First-principles data

[r2SCAN+U] SrFeTeO6 (P-31c): bandgap pressure coefficient α_P = 2.0 meV/GPa, calculated bandgap volume deformation potential α_V = -0.18 eV, calculated V(∂E_g^dir/∂V) = -0.29 eV, logarithmic derivative of the magnetic moment with respect to volume = 0.16, inverse volume compressibility = 92.4 GPa